First-principles data

| Compound | Space group | System | Theory | Result |
|---|---|---|---|---|
| Ca-Zn-In compound Ca3Zn2In | P4/mmm | - | r²SCAN | main component Vzz of the EFG tensor at Zn 1.49 ×10²¹ V/m²; zinc electric field gradient (EFG) asymmetry parameter 0.00; absolute value of the nuclear quadrupole coupling constant of zinc 4.40 MHz; highest pure quadrupole resonance frequency of zinc 1.32 MHz; main component Vzz of the EFG tensor at In -6.84 ×10²¹ V/m²; indium electric field gradient (EFG) asymmetry parameter 0.00 |
| BaCa2MgO8Si2(0001) | P-3 | top layer half a layer of BaO2, then Si, from the bulk band edges | HSE06 | surface EA -0.06 eV |